formula, symmetry, theory, result
NbVTa2, Fm-3m, MACE-MPA-0 (machine-learned potential), volume of the unit cell 272.0 Å³; number of atoms in the cell 16
GeSiC2, P-6m2, DFT-LDA, volume of the unit cell 57.18 Å³; number of atoms in the cell 4; volume per atom 14.30 Å³
BaAlSi, P-6m2, vdW-DF3-opt2, volume of the unit cell (3 atoms) 81.63 Å³
orthorhombic Fe3Co, Cmmm, DFT (r2SCAN), volume of the unit cell (8 atoms) 91.92 Å³; volume per atom 11.49 Å³
trigonal HgGeS, P3m1, PET-OMat-S (machine-learned potential), volume of the unit cell 85.60 Å³; number of formula units Z 1
cubic strontium hafnate, Pm-3m, PET-OMAD-S (machine-learned potential), volume of the unit cell (5 atoms) 68.75 Å³
KYHg2Cl8, Cm, DFT (PBEsol), volume of the unit cell 799.8 Å³; number of formula units Z 2; volume per atom 33.32 Å³
tetragonal V4CrFe, P4/mmm, DFT (r2SCAN), volume of the unit cell (6 atoms) 73.44 Å³
tetragonal Co2NbGe2, I4/mmm, PET-OMat-S (machine-learned potential), volume of the unit cell (10 atoms) 140.8 Å³
ScFeAu4, P4/mmm, PET-OMat-S (machine-learned potential), volume of the unit cell (6 atoms) 104.9 Å³
monoclinic SrIrO4, P2/c, DFT (r2SCAN), volume of the unit cell (12 atoms) 169.1 Å³
Sr4SiGeO8, F222, DFT (PBEsol), volume of the unit cell 861.8 Å³; number of atoms in the cell 56